DFT results

* CuCoRhF₆ [P312], magnetic ordering: UUD: r2SCAN (remark: doubtful: differences from other cells or methods may come from unequal k-meshes, smearings or other settings) energy relative to the parallel start -1.651 meV per Co atom
* BaCa₂Zn [P4mm]: r2SCAN magnetisation 0.001 T, spin polarisation at Fermi level -31 %
* Pd₁₂GaBi₃ [P4/mmm]: r2SCAN absorption of a small sphere in water (400 to 700 nm) 12 μm²/μm³, absorption of a small sphere in water (700 to 1350 nm) 3.0 μm²/μm³
* Ba₂B₂O₅ [P2₁/c], temp. 300 K: r2SCAN median free path (heat carriers) 25 nm, median speed (heat carriers) 2.2 km/s, median lifetime (heat carriers) 10 ps
* BaBiGaO₄ [P2₁/m]: r2SCAN distance to the next valence band 0.00 eV
* Cs₂SeCl₆ [Fm3̄m]: r2SCAN+rVV10 rms displacement along one axis at 0 K (Cs) 0.050 Å, rms displacement along one axis at 0 K (Se) 0.045 Å, rms displacement along one axis at 0 K (Cl) 0.064 Å
* HoCoO₃ [Pnma]: HSE06 formation energy -2.5 eV/atom
* YI₄ [C2/m]: r2SCAN+rVV10 calculated least direct gap with spin-orbit coupling 1.41 eV
* ScCo₂B₂ [I4/mmm]: r2SCAN formation energy -0.6 eV/atom
* HfZrNbPd [P4mm]: r2SCAN mean Bader basin volume (Hf) 16.2 Å³, mean Bader basin volume (Zr) 16.0 Å³, mean Bader basin volume (Nb) 21.4 Å³, mean Bader basin volume (Pd) 22.8 Å³
* TaWRu6 [P4/mmm]: PBEsol density of states within about 0.2 eV of the Fermi level 1.044 states/eV per atom, shear modulus (Hill average) 166.1 GPa, Young's modulus (Hill average) 425.0 GPa, elastic constant C11 472.3 GPa, elastic constant C12 248.4 GPa, elastic constant C13 244.2 GPa
* Heusler MgPd₂In: r2SCAN wavelength (dip in reflectance) 410 nm, reflectance (dip in reflectance) 29 %
* CaAu2AgZn2 [P-3m1]: r2SCAN density 9.775 g/cm³, mean distance to the nearest neighbour 2.737 Å, lattice constant a 4.481 Å, lattice constant c 6.572 Å, mean distance from the Ca site to its 14 nearest neighbours 3.233 Å
* C₆H₁₁NSe₅ [P1], pressure: 6 GPa: rVV10 electron effective mass 1.02 m_e
* Ta3VC4 [Pm-3m]: PBEsol volume 10 Å³/atom
* BaLaCuSeS₂ [Cmcm], n-type carriers: HSE06 + spin-orbit coupling Seebeck coefficient at 600 K (doping 1e+18 per cm³) -526 μV/K, Seebeck coefficient at 600 K (doping 1e+19 per cm³) -329 μV/K, Seebeck coefficient at 600 K (doping 1e+20 per cm³) -148 μV/K